Simulation summary

Calculations on Bi2TiTeO8 in P-1 with r2SCAN yield a cell volume (12 atoms) of 154.2 Å³. Calculations on La8PtAu2 in C2/m with PET-MAD-S 1.6 (machine-learned potential) yield a unit cell volume of 667.1 Å³ and a number of atoms in the cell of 22. Calculations on CaAuI in P4/nmm, #129 with optB86b-vdW yield a volume of the unit cell of 166.7 Å³ and a number of formula units Z of 2. With MACE-MPA-0+D3(BJ) (machine-learned potential), we obtain for CsRbPb2I6 in P4/mmm, #123 a unit-cell volume of 501.8 Å³ and a number of formula units Z of 1. Calculations on CaBiO2I in I4mm with r2SCAN+rVV10 yield a volume of the conventional unit cell (10 atoms) of 210.2 Å³. Calculations on Y4Ag2GaAl in R-3m, #166 with r2SCAN yield a conventional cell volume (hexagonal axes, 24 atoms) of 570.2 Å³. Calculations on V5NbC2N4 in Amm2, #38 with MACE-MPA-0 (machine-learned potential) yield a volume of the conventional unit cell (Z = 2) of 233.2 Å³. With r2SCAN+rVV10, we obtain for C6H18CoHgN4Sb2Se5 in P-1 a volume of the conventional unit cell of 913.2 Å³ and a number of atoms in the cell of 74.